* CsK₂V₃F₁₂ in P1̄: HSE06 largest magnitude of the magnetisation integrated over one V-centred atomic sphere 1.53 Bohr magnetons
* Cs2LiRuI6 in P-3m1: HSE06 largest magnitude of the magnetisation integrated over one Ru-centred atomic sphere 0.88 Bohr magnetons
* Li₄MnAlO₆ in C2: HSE06 largest magnitude of the magnetisation integrated over one Mn-centred atomic sphere 2.57 Bohr magnetons, largest magnitude of the magnetisation integrated over one O-centred atomic sphere 0.29 Bohr magnetons
* LiFeF₅ in C2/c: HSE06 largest magnitude of the magnetisation integrated over one Fe-centred atomic sphere 3.23 Bohr magnetons
* Ag₂GaSnS₄ in I4̄: HSE06 largest magnitude of the magnetisation integrated over one Sn-centred atomic sphere 0.15 Bohr magnetons, largest magnitude of the magnetisation integrated over one S-centred atomic sphere 0.12 Bohr magnetons
* CuFeO3 in R-3: HSE06 largest magnitude of the magnetisation integrated over one Fe-centred atomic sphere 3.91 Bohr magnetons, largest magnitude of the magnetisation integrated over one Cu-centred atomic sphere 1.04 Bohr magnetons
* Cs₂RbCo₂F₇ in Imm2: HSE06 largest magnitude of the magnetisation integrated over one Co-centred atomic sphere 2.64 Bohr magnetons
* quadruple perovskite CeCu₃Mn₄O₁₂: HSE06 largest magnitude of the magnetisation integrated over one Mn-centred atomic sphere 3.12 Bohr magnetons, largest magnitude of the magnetisation integrated over one Cu-centred atomic sphere 0.72 Bohr magnetons
* Ba4Mn3HfO12 in R-3m: HSE06 largest magnitude of the magnetisation integrated over one Mn-centred atomic sphere 2.60 Bohr magnetons
* Cs₂LiMo₃F₁₂ in R3̄m: HSE06 largest magnitude of the magnetisation integrated over one Mo-centred atomic sphere 1.68 Bohr magnetons
* K₃AgMn₂Br₈ in P3̄m1: HSE06 largest magnitude of the magnetisation integrated over one Mn-centred atomic sphere 4.36 Bohr magnetons
* CaFeSiO₄·H₂O in Cc: HSE06 largest magnitude of the magnetisation integrated over one Fe-centred atomic sphere 3.35 Bohr magnetons
* Mn3O4F2 in P1: HSE06 largest magnitude of the magnetisation integrated over one Mn-centred atomic sphere 3.33 Bohr magnetons, largest magnitude of the magnetisation integrated over one O-centred atomic sphere 0.12 Bohr magnetons
* NaAg2IrCl8 in P2/m: HSE06 largest magnitude of the magnetisation integrated over one Ir-centred atomic sphere 0.41 Bohr magnetons, largest magnitude of the magnetisation integrated over one Ag-centred atomic sphere 0.27 Bohr magnetons, largest magnitude of the magnetisation integrated over one Cl-centred atomic sphere 0.22 Bohr magnetons
* LiIrTeO₆ in P3̄1c: HSE06 largest magnitude of the magnetisation integrated over one Ir-centred atomic sphere 0.89 Bohr magnetons, largest magnitude of the magnetisation integrated over one O-centred atomic sphere 0.11 Bohr magnetons
* BaFe₂(P₂O₇)₂ in C2/c: HSE06 largest magnitude of the magnetisation integrated over one Fe-centred atomic sphere 4.13 Bohr magnetons
* KPbNiF₆ in P312: HSE06 largest magnitude of the magnetisation integrated over one Ni-centred atomic sphere 1.79 Bohr magnetons, largest magnitude of the magnetisation integrated over one Pb-centred atomic sphere 0.19 Bohr magnetons, largest magnitude of the magnetisation integrated over one F-centred atomic sphere 0.13 Bohr magnetons
* LiTlNiF₆ in P4₂nm: HSE06 largest magnitude of the magnetisation integrated over one Ni-centred atomic sphere 1.76 Bohr magnetons
* MgNiN in P4/mmm: HSE06 largest magnitude of the magnetisation integrated over one Ni-centred atomic sphere 0.80 Bohr magnetons, largest magnitude of the magnetisation integrated over one N-centred atomic sphere 0.15 Bohr magnetons
* Rb₂AuO₂ in I4/mmm: HSE06 largest magnitude of the magnetisation integrated over one O-centred atomic sphere 0.34 Bohr magnetons, largest magnitude of the magnetisation integrated over one Au-centred atomic sphere 0.24 Bohr magnetons
* NiClF₂ in R3̄m: HSE06 largest magnitude of the magnetisation integrated over one Ni-centred atomic sphere 1.75 Bohr magnetons, largest magnitude of the magnetisation integrated over one Cl-centred atomic sphere 0.96 Bohr magnetons, largest magnitude of the magnetisation integrated over one F-centred atomic sphere 0.10 Bohr magnetons
* NiRhF6 in R-3: HSE06 largest magnitude of the magnetisation integrated over one Ni-centred atomic sphere 1.77 Bohr magnetons, largest magnitude of the magnetisation integrated over one Rh-centred atomic sphere 0.64 Bohr magnetons
* NaV₃Br₈ in R3̄m: HSE06 largest magnitude of the magnetisation integrated over one V-centred atomic sphere 2.55 Bohr magnetons
* Ag₃GeO₄ in P4̄3n: HSE06 largest magnitude of the magnetisation integrated over one Ag-centred atomic sphere 0.16 Bohr magnetons, largest magnitude of the magnetisation integrated over one O-centred atomic sphere 0.14 Bohr magnetons